Simulation summary

Compound, Space group, Case, Theory, Remark, Result
monoclinic Y(OH)2F, "P21/m, monoclinic", -, r2SCAN shifted to the HSE06 gap, -, direct absorption onset at α = 1 μm⁻¹ 6.55 eV; computed optical absorption onset relative to Eg 0.06 eV; direct absorption onset at α = 10 μm⁻¹ 8.54 eV; direct-transition absorption coefficient α(589 nm) 0.00 per μm; ideal solar cell efficiency for a 0.5 μm thick absorber with direct absorption only 0.0 %
orthorhombic Ca-Au compound Ca3Au, "Pnma, orthorhombic", -, r2SCAN, -, shear elastic modulus 10.4 GPa; Young's modulus (Y) 27.7 GPa; Poisson ratio (ν) 0.33; theoretical density 4.00 g/cm^3; bulk modulus of elasticity 26.2 GPa; elastic anisotropy (universal index) 1.5
cubic Cu-Zn-Sn compound Cu6ZnSn, "Fm-3m, cubic", -, r2SCAN, -, theoretical density 9.04 g/cm^3; ΔE vs. competing phases 56 meV/atom; cohesive energy of the solid 3.49 eV per atom; DOS(EF) 0.29 per eV per atom
orthorhombic Cs-Rb-Tl-Bi compound CsRbTlBi, "Imm2, orthorhombic", -, r2SCAN+rVV10, -, DOS(EF) 0.14 per eV per atom
orthorhombic yttrium manganese carbide (YMnC2), "Amm2, orthorhombic", -, r2SCAN, -, net spin moment 0.62 Bohr magnetons per atom
Cu7Zn4Ge, P-1, -, r2SCAN, -, mean Cu Bader volume 12.2 Å3; mean Zn Bader volume 12.1 Å3; mean Ge Bader volume 15.1 Å3
tetragonal AgCuZnSnTe4, "I-4, tetragonal", -, r2SCAN, -, theoretical density 5.92 g/cm^3; ΔE vs. competing phases 5 meV/atom; cohesive energy of the solid 2.84 eV per atom
monoclinic Sr-Zn-Sn compound SrZn2Sn2, "P21/m, monoclinic", "(100) face, top layer Zn, then SrZnSn", r2SCAN, -, Δz of surface Zn (positive away from the slab center) -0.34 Å
gallium nitride (GaN), -, Mg–In complex (Mg_Ga–In_Ga), HSE06, a level of In_Ga–Mg_Ga(0) may be missing, binding energy Eb (positive if bound) for In_Ga^0 + Mg_Ga^0 → (In_Ga–Mg_Ga)^0 -0.03 eV
Sr2MgCu3Ge4, P-4m2, -, r2SCAN, -, shear elastic modulus 38.6 GPa; Young's modulus (Y) 98.0 GPa; Poisson ratio (ν) 0.27; theoretical density 5.80 g/cm^3; bulk modulus of elasticity 70.3 GPa; elastic anisotropy (universal index) 0.19
cubic barium platinum phosphide (BaPt3P3), "Pm-3n, cubic", -, r2SCAN, -, ωp 4.51 eV; square root of the mean-square Fermi velocity 5.10 ×10⁵ m/s; product of resistivity and mean free path 13.4 ×10⁻¹⁶ Ω m²
Ba3Sb4, Fdd2, -, r2SCAN+rVV10 shifted to the HSE06 gap, -, computed optical absorption onset relative to Eg 0.29 eV; direct absorption onset at α = 10 μm⁻¹ 1.41 eV; direct-transition absorption coefficient α(589 nm) 35 per μm; ideal solar cell efficiency for a 0.5 μm thick absorber with direct absorption only 22.0 %